Formula; Method; Remark; Result
monolayer SnS on Nb(110); r2SCAN+rVV10; the sheet didn't stay whole; "unrelaxed work of separation 4.87 J/m²; work function of the contact 4.70 eV; change of vacuum level on adding the sheet -0.176 eV"
monolayer MoSi2N4 on Sb(0001); r2SCAN+rVV10; -; "unrelaxed work of separation 0.242 J/m²; spacing 3.558 Å; work function of the contact 4.291 eV; change of vacuum level on adding the sheet -0.208 eV"
single-layer SnS supported on VS2; r2SCAN+rVV10; -; "unrelaxed work of separation 0.386 J/m²; spacing 3.06 Å; work function of the contact 5.68 eV; change of vacuum level on adding the sheet -0.830 eV"
monolayer SnSe on Ni(111); r2SCAN+rVV10; the sheet didn't stay whole; "unrelaxed work of separation 1.66 J/m²; spacing 2.22 Å; work function of the contact 4.98 eV; change of vacuum level on adding the sheet -0.850 eV"
single-layer Sb2Te3 supported on Pb(111); r2SCAN+rVV10; -; "unrelaxed work of separation 0.434 J/m²; spacing 3.22 Å; work function of the contact 3.88 eV; change of vacuum level on adding the sheet 0.354 eV"
single-layer GeSe supported on W(111); r2SCAN+rVV10; the sheet didn't stay whole; "unrelaxed work of separation 4.40 J/m²; work function of the contact 4.21 eV"
monolayer ZrS2 on Cr(110); r2SCAN+rVV10; the sheet didn't stay whole; "unrelaxed work of separation 3.017 J/m²; spacing 1.806 Å; work function of the contact 4.925 eV; change of vacuum level on adding the sheet 0.161 eV"
single-layer antimonene supported on ZrN(100); r2SCAN+rVV10; the sheet didn't stay whole; "unrelaxed work of separation 1.385 J/m²; spacing 3.047 Å; work function of the contact 2.227 eV; change of vacuum level on adding the sheet 1.619 eV"
single-layer HfS2 supported on TiS2; r2SCAN+rVV10; -; "unrelaxed work of separation 0.245 J/m²; spacing 3.27 Å; work function of the contact 5.90 eV; change of vacuum level on adding the sheet -0.0738 eV"
single-layer SnO supported on PtTe2; r2SCAN+rVV10; -; "unrelaxed work of separation 0.232 J/m²; spacing 3.618 Å; work function of the contact 4.412 eV; change of vacuum level on adding the sheet -0.228 eV"
single-layer Bi2Te3 supported on Au(111); r2SCAN+rVV10; -; "unrelaxed work of separation 0.772 J/m²; spacing 2.63 Å; work function of the contact 5.25 eV; change of vacuum level on adding the sheet -0.778 eV"
single-layer WSe2 supported on Mg(0001); r2SCAN+rVV10; -; "unrelaxed work of separation 0.335 J/m²; spacing 3.153 Å; work function of the contact 3.945 eV; change of vacuum level on adding the sheet 0.202 eV"
single-layer antimonene supported on Cu(110); r2SCAN+rVV10; -; "unrelaxed work of separation 1.21 J/m²; spacing 2.39 Å; work function of the contact 4.49 eV; change of vacuum level on adding the sheet -0.382 eV"
single-layer SnS2 supported on Al(111); r2SCAN+rVV10; the sheet didn't stay whole; "unrelaxed work of separation 6.586 J/m²; spacing 1.638 Å; work function of the contact 4.122 eV; change of vacuum level on adding the sheet 1.867 eV"
single-layer PtSe2 supported on VTe2; r2SCAN+rVV10; -; "unrelaxed work of separation 0.298 J/m²; spacing 3.41 Å; work function of the contact 4.83 eV; change of vacuum level on adding the sheet 0.130 eV"
single-layer BiOCl supported on Re(0001); r2SCAN+rVV10; -; "unrelaxed work of separation 0.513 J/m²; spacing 2.671 Å; work function of the contact 5.131 eV; change of vacuum level on adding the sheet -0.783 eV"
single-layer MoTe2 supported on Tl(10-10); r2SCAN+rVV10; -; "unrelaxed work of separation 0.414 J/m²; spacing 3.17 Å; work function of the contact 3.67 eV; change of vacuum level on adding the sheet 0.383 eV"
monolayer SnSe on Al(100); r2SCAN+rVV10; -; "unrelaxed work of separation 0.593 J/m²; spacing 2.893 Å; work function of the contact 4.354 eV; change of vacuum level on adding the sheet -0.223 eV"
single-layer MoSe2 supported on Al(111); r2SCAN+rVV10; -; "unrelaxed work of separation 0.416 J/m²; spacing 3.153 Å; work function of the contact 4.045 eV"
single-layer WS2 supported on As(01-12); r2SCAN+rVV10; -; "unrelaxed work of separation 0.376 J/m²; spacing 3.26 Å; work function of the contact 4.58 eV; change of vacuum level on adding the sheet -0.109 eV"
monolayer ZrSe2 on Ti(11-20); r2SCAN+rVV10; the sheet didn't stay whole; "unrelaxed work of separation 3.279 J/m²; spacing 1.435 Å; work function of the contact 3.275 eV; change of vacuum level on adding the sheet 1.862 eV"